Crystal & Space group & Theory & Result \\
\hline
Sn2Mo & P6_222 & DFT (LDA) & conventional cell volume (Z = 3) 168.0 Å³ \\
CaK2I4 & Pbam & r2SCAN+rVV10 & conventional cell volume (14 atoms) 586.3 Å³ \\
SnNi6TeSe & I4mm & MACE-MPA-0 (machine-learned potential) & conventional cell volume 264.4 Å³; number of atoms in the cell 18 \\
BeMgH4 & I-4 & DFT-HSE06 & conventional cell volume 135.7 Å³; number of formula units Z 2; volume per atom 11.31 Å³ \\
PtLaSi2 & Cmcm & DFT-r2SCAN & conventional cell volume 314.7 Å³; number of atoms in the cell 16 \\
SnSc2K2O6 & C2/m & DFT-r2SCAN & conventional cell volume 328.5 Å³; number of atoms in the cell 22 \\
SrCaHf2N4 & P4mm & DFT-r2SCAN & conventional cell volume 129.5 Å³; number of formula units Z 1; volume per atom 16.19 Å³ \\
IrCo2AlGa2 & I4mm & SevenNet-l3i5 (machine-learned potential) & conventional cell volume 303.1 Å³; number of formula units Z 4 \\
Al2AuTi3Hf3 & Amm2 & DFT-PBEsol & conventional cell volume (Z = 2) 331.9 Å³; volume per atom 18.44 Å³ \\
3R-tungsten diselenide & R3m & r2SCAN+D3(BJ) & conventional cell volume (hexagonal axes) 185.0 Å³; number of formula units Z 3; volume per atom 20.56 Å³ \\
D019 Ir3W & P6_3/mmc & DFT-r2SCAN & conventional cell volume (Z = 2) 115.5 Å³ \\
SnTi3Si4S16 & I-4m2 & DFT (LDA) & conventional cell volume 998.3 Å³; number of atoms in the cell 48 \\
β-beryllium oxide & - & MN15 & conventional cell volume (8 atoms) 57.38 Å³ \\
Rh6VO4(PO4)5 & Imm2 & DFT-r2SCAN & conventional cell volume (72 atoms) 898.6 Å³; volume per atom 12.48 Å³ \\
SnV3N & Pm-3m & DFT-r2SCAN & conventional cell volume (Z = 1) 64.60 Å³ \\
MgAg2GeS2Se2 & Fmm2 & DFT-r2SCAN & conventional cell volume (Z = 4) 770.1 Å³ \\
W3Te2Se4 & P-6m2 & r2SCAN+rVV10 & conventional cell volume 206.0 Å³; number of atoms in the cell 9 \\
selenium dioxide & Pmc2_1 & MACE-MPA-0+D3(BJ) (machine-learned potential) & conventional cell volume 177.5 Å³; number of atoms in the cell 12; volume per atom 14.79 Å³ \\
AlB3As4 & Imm2 & r2SCAN+D3(BJ) & conventional cell volume (Z = 4) 503.1 Å³ \\
Hf11Sn2N10 & P-3m1 & DFT-r2SCAN & conventional cell volume (Z = 1) 301.3 Å³; volume per atom 13.10 Å³ \\
Sc3Ni2Al & P4/mmm & PET-OMat-S (machine-learned potential) & conventional cell volume (6 atoms) 102.6 Å³ \\
NpPd2 & Fd-3m & DFT-PBE & conventional cell volume 451.9 Å³; number of formula units Z 8; volume per atom 18.83 Å³ \\
Na2RbH3 & Immm & MACE-MPA-0 (machine-learned potential) & conventional cell volume 221.9 Å³; number of formula units Z 2 \\
GeSiN2O & Cm & MACE-MPA-0 (machine-learned potential) & conventional cell volume (Z = 4) 262.6 Å³ \\